Compound; Symmetry; System; Method; Remark; Result
trigonal ErH3; P-3c1; holes; r2SCAN + SOC; The undoped crystal's own electrons and holes change the coefficient by 10 μV/K or more up to 10¹⁹ per cm³ at 300 K, up to 10²⁰ at 600 K and up to 10²⁰ at 900 K, and the second set's often at heavier doping and lower temperature too. Those values hang on the gap, and on giving electrons and holes the same relaxation time. r2SCAN can close a real gap. In the DFT code and without spin-orbit coupling, HSE06 gives these bands a gap of 0.15 eV; "Seebeck coefficient α for a doping density of 1e+18/cm³ at 300 K 9 uV/K; Seebeck coefficient α for a doping density of 1e+19/cm³ at 300 K 29 uV/K; Seebeck coefficient α for a doping density of 1e+20/cm³ at 300 K 48 uV/K"
In2Te3; Cc; electrons; HSE06 + SOC; -; "Seebeck coefficient α for a doping density of 1e+18/cm³ at 300 K -239 uV/K; Seebeck coefficient α for a doping density of 1e+19/cm³ at 300 K -86 uV/K; Seebeck coefficient α for a doping density of 1e+20/cm³ at 300 K -68 uV/K; Seebeck coefficient α for a doping density of 1e+21/cm³ at 300 K -53 uV/K"